Simulation summary

La5Si3 on BeTe(001) by r²SCAN → interface energy -1.40 J/m²
Hg2BrF (Cm) by r²SCAN+rVV10 → field gradient Vzz (Br) 22.5 ×10²¹ V/m², field gradient's asymmetry (Br) 0.23, quadrupole coupling size (Br) 168 MHz, highest NQR line (Br) 84.6 MHz, field gradient Vzz (F) 9.38 ×10²¹ V/m², field gradient's asymmetry (F) 0.43
Al2BaB2O7 (Cmcm) by r²SCAN-L → hole mass (harmonic mean over directions) 2.566 m_e
BaTiO3 (barium titanate) (P2_1/m), CB electrons by r²SCAN + SOC → Seebeck coefficient at 900 K (doping 1e+18 per cm³) -781 μV/K, Seebeck coefficient at 900 K (doping 1e+19 per cm³) -583 μV/K, Seebeck coefficient at 900 K (doping 1e+20 per cm³) -384 μV/K, Seebeck coefficient at 900 K (doping 1e+21 per cm³) -187 μV/K
LuIr2(110)/MgSiN2(010) stack by r²SCAN+rVV10 → shortest distance across 2.04 Å, interface dipole 0.589 eV
Cd contact to CdSe(000-1) by r²SCAN with HSE06 band edges (remark: this method failed a lab check: a barrier's change between two contacts on one III–V crystal; this method failed a lab check: a barrier's change between two nitrides or other such compounds on Si or Ge) → electron barrier 0.312 eV, hole barrier 1.10 eV
Nd2O2Te(103)/Sm2O2Te(103) stack by r²SCAN+rVV10 → work of separation 1.89 J/m², shortest distance across 2.29 Å, interface dipole -0.0827 eV
ZnCd3Te4(110) surface (I-42m), top layer Te, then 2 Cd, from the bulk band edges by r²SCAN+rVV10 → surface ionization energy 5.47 eV